{"formula": "Si2CSn", "sg": "Fmm2, orthorhombic", "xc": "PET-OMAD-S (machine-learned potential)", "unit cell volume [Å³]": 295.5, "number of atoms in the cell": 16, "volume per atom [Å³]": 18.47}
{"formula": "LiSrCaMg2ScN4", "sg": "P21/m", "xc": "r2SCAN", "cell volume V (Z = 2) [Å³]": 272.2}
{"formula": "tin dioxide", "sg": "C2/m, monoclinic", "xc": "MACE-MPA-0 (machine-learned potential)", "cell volume (24 atoms) [Å³]": 347.1}
{"formula": "Cd3AsSeCl", "sg": "Cm, monoclinic", "xc": "r2SCAN", "unit cell volume [Å³]": 350.4, "number of formula units Z": 2, "volume per atom [Å³]": 29.20}
{"formula": "WOI3", "sg": "P42/mnm, tetragonal", "xc": "r2SCAN+rVV10", "unit cell volume [Å³]": 603.0, "number of formula units Z": 4, "volume per atom [Å³]": 30.15}
{"formula": "Mg5Rh4In", "sg": "P4/mmm, tetragonal", "xc": "r2SCAN", "conventional cell volume (Z = 1) [Å³]": 161.2}
{"formula": "Zr2FeGaC", "sg": "P4/mmm, tetragonal", "xc": "r2SCAN+rVV10", "remark": "not the ground state", "unit-cell volume (5 atoms) [Å³]": 78.38}
{"formula": "PtB", "sg": "C2/m", "xc": "HISS", "volume of the conventional unit cell (8 atoms) [Å³]": 90.77}
{"formula": "CSi3", "sg": "P2/m, monoclinic", "xc": "HISS", "volume of the conventional unit cell (Z = 2) [Å³]": 118.3}
{"formula": "AlB2-type TaB2", "sg": "P6/mmm", "xc": "optB88-vdW", "volume of the unit cell (3 atoms) [Å³]": 27.78, "volume per atom [Å³]": 9.260}
{"formula": "Ba4Cu3", "sg": "C2/m", "xc": "PBEsol", "conventional cell volume (14 atoms) [Å³]": 495.5}
{"formula": "In2AlSb3", "sg": "Cmcm, orthorhombic", "xc": "r2SCAN", "remark": "doubtful: it relaxed to a cell whose proportions differ from the given one's by over 8%", "unit-cell volume [Å³]": 641.7, "number of atoms in the cell": 24, "volume per atom [Å³]": 26.74}
{"formula": "InGa2N2Sb", "sg": "I-4m2, tetragonal", "xc": "PET-OMat-S (machine-learned potential)", "conventional cell volume (12 atoms) [Å³]": 221.4, "volume per atom [Å³]": 18.45}
{"formula": "cobalt aluminide", "sg": "P213, cubic", "xc": "PET-MAD-S 1.6 (machine-learned potential)", "unit-cell volume [Å³]": 94.24, "number of atoms in the cell": 8}
{"formula": "Pb5SSeTe3", "sg": "R3m, rhombohedral", "xc": "r2SCAN", "unit-cell volume (hexagonal axes) [Å³]": 1253, "number of formula units Z": 3, "volume per atom [Å³]": 41.76}
{"formula": "CaYSi2", "sg": "Amm2", "xc": "PBEsol", "volume of the unit cell (8 atoms) [Å³]": 174.4, "volume per atom [Å³]": 21.80}